- Sr6Ga5N in R-3c, No. 167, (10-14) facet, top layer Sr, then Sr and 2 Ga: DFT-r2SCAN surface formation energy 0.7 J/m²
- rhombohedral GeTe, (11-20) facet, top layer half a plane of GeTe, then GeTe: r²SCAN+rVV10 surface formation energy 0.5 J/m²
- Ti3Co2Cu in P-3m1, No. 164, (10-10) facet, film thickness 10.9 Å: SevenNet-l3i5 (machine-learned potential) surface formation energy 1.7 J/m²
- stannite-type Ag2ZnSnS4, (001) facet: r²SCAN+rVV10 surface formation energy 0.5 J/m²
- ZnTiN2 in I-42d, (112) surface: DFT-r2SCAN surface formation energy 2.0 J/m²
- Tl5Te2I in I4/mcm, (114) surface: r²SCAN+rVV10 surface formation energy 0.3 J/m²
- Mn2Ag2AlS6 in C2/m, No. 12, (110) facet, film thickness 9.7 Å: HSEsol (remark: doubtful: it includes the strain energy of another functional's geometry) surface formation energy 0.5 J/m²
- Cs2MoOCl5 in I4mm, (100) surface, 7.2 Å film: r²SCAN+D3(BJ) (remark: doubtful: it includes the strain energy of another functional's geometry) surface formation energy 0.2 J/m²
- Pd2TeSe6 in P-31m, (11-20) surface, 10.1 Å film: HSE12s (remark: doubtful: it includes the strain energy of another functional's geometry) surface formation energy -0.2 J/m²
- NiAs-type ScTe, (10-10) facet: DFT-r2SCAN surface formation energy 0.6 J/m²
- Zr2NbIn in P4/mmm, (110) surface, 9.9 Å film: rMS-RPBEl (remark: doubtful: it includes the strain energy of another functional's geometry) surface formation energy 1.6 J/m²
- NbW4Mo2 in Fmm2, No. 42, (100) facet, film thickness 7.9 Å: r²SCAN+SOC (remark: doubtful: it includes the strain energy of another functional's geometry) surface formation energy 3.8 J/m²
- MoRuP in Pnma, No. 62, (100) facet, top layer P, then Ru: DFT-r2SCAN surface formation energy 2.3 J/m²
- Ba2NdMoO6 in P-1, No. 2, (1-11) facet, top layer O, then O and O: r²SCAN+U surface formation energy 0.9 J/m²
- BaPd in P6_3/mmc, No. 194, (10-10) facet: DFT-r2SCAN surface formation energy 0.6 J/m²
- CaBi2O6 in P-31m, (11-21) surface, ending in half a plane of Bi over O: DFT-r2SCAN surface formation energy 0.8 J/m²
- MnNi3Al4 in R-3m, No. 166, (01-18) facet: DFT-r2SCAN surface formation energy 1.6 J/m²
- Fe2Co3 in I4/mmm, No. 139, (110) facet: DFT-r2SCAN surface formation energy 2.7 J/m²
- kotulskite (PdTe) in P6_3/mmc, No. 194, (11-20) facet, film thickness 8.3 Å: DFT-PBEsol surface formation energy 0.6 J/m²
- Cu2AuSn in Pmmn, No. 59, (101) facet: DFT-r2SCAN surface formation energy 0.8 J/m²
- Sr2Zn3 in Cmcm, (010) surface: DFT-r2SCAN surface formation energy 0.4 J/m²
- SrSmCuS3 in Pnma, No. 62, (001) facet, top layer half a plane of Sr, then S: DFT-r2SCAN surface formation energy 0.7 J/m²
- Ba3HfTa2Se9 in P6_3/mmc, No. 194, (10-11) facet: r²SCAN+U surface formation energy 0.5 J/m²
- YZrWOs3 in P6_3mc, No. 186, (10-12) facet: DFT-r2SCAN surface formation energy 2.5 J/m²
- Ho2Sn2O7 pyrochlore, (331) facet: DFT-r2SCAN (remark: may be polar) surface formation energy 1.6 J/m²
- Sc4Zr5 in R-3m, (10-14) surface: DFT-r2SCAN surface formation energy 1.5 J/m²
- Ti6Ge2C in P-3m1, No. 164, (10-12) facet: DFT-r2SCAN surface formation energy 2.0 J/m²
- IrAl3 in Pnma, No. 62, (010) facet, film thickness 11.5 Å: DFT-PBEsol surface formation energy 1.6 J/m²
- ordered Rb0.8K0.2I in I4/mmm, No. 139, (110) facet, film thickness 14.5 Å: DFT-r2SCAN surface formation energy 0.1 J/m²
- SmOs4B4 in P42/n, (100) surface, ending in B over B and Os: DFT-r2SCAN surface formation energy 2.5 J/m²
- Ag3SbTe4 in C2/m, (110) surface, ending in half a plane of Ag over 2 Te: r²SCAN+rVV10 surface formation energy 0.5 J/m²
- ScMg3Al4B16 in P6/mmm, No. 191, (11-22) facet: DFT-r2SCAN surface formation energy 2.2 J/m²